When the Ta-Co compound Ta<sub>2</sub>Co (I4/mcm, tetragonal) is calculated with PBEsol with spin–orbit coupling, the superconducting gap Δ is 0.14 meV, the London penetration length is 72 nm, the superconducting coherence length is 300 nm, the electronic specific heat coefficient γ including electron-phonon enhancement is 8.1 mJ/(K² mol of formula units), the density of states at the Fermi level for both spins is 0.78 per eV per atom and the free-carrier plasma frequency is 3.3 eV.

When the Pd-In compound PdIn (Pm-3m, cubic) is calculated with r²SCAN, the superconducting gap Δ is 0.085 meV, the London penetration length is 30 nm, the superconducting coherence length is 2000 nm, the electronic specific heat coefficient γ including electron-phonon enhancement is 2.1 mJ/(K² mol of formula units), the density of states at the Fermi level for both spins is 0.31 per eV per atom and the free-carrier plasma frequency is 8.0 eV.

When molybdenum boride (Mo<sub>3</sub>B<sub>2</sub>) (P4/mbm, tetragonal) is calculated with r²SCAN, the superconducting gap Δ is 1.0 meV, the relative spread of the superconducting gap is 24 %, the London penetration length is 44 nm, the superconducting coherence length is 71 nm, the electronic specific heat coefficient γ including electron-phonon enhancement is 9.0 mJ/(K² mol of formula units) and the density of states at the Fermi level for both spins is 0.46 per eV per atom.

When the Sc-Ni-Sn compound Sc<sub>2</sub>Ni<sub>2</sub>Sn (P4/mbm, tetragonal) is calculated with r²SCAN, the superconducting gap Δ is 0.092 meV, the London penetration length is 55 nm, the superconducting coherence length is 650 nm, the electronic specific heat coefficient γ including electron-phonon enhancement is 12 mJ/(K² mol of formula units), the density of states at the Fermi level for both spins is 0.72 per eV per atom and the free-carrier plasma frequency is 4.4 eV.

When shandite-type Ni3Sn2S2 (R-3m) is calculated with r²SCAN, the superconducting gap Δ is 0.026 meV, the London penetration length is 69 nm, the superconducting coherence length is 2500 nm, the electronic specific heat coefficient γ including electron-phonon enhancement is 9.2 mJ/(K² mol of formula units), the density of states at the Fermi level for both spins is 0.41 per eV per atom and the free-carrier plasma frequency is 3.3 eV.

We ran PBEsol with spin–orbit coupling on scandium osmium germanide (ScOsGe) (P-62m, hexagonal) and found that its superconducting gap Δ is 0.024 meV, its London penetration length is 95 nm, its superconducting coherence length is 2200 nm, its electronic specific heat coefficient γ including electron-phonon enhancement is 2.9 mJ/(K² mol of formula units), its density of states at the Fermi level for both spins is 0.30 per eV per atom and its free-carrier plasma frequency is 2.4 eV.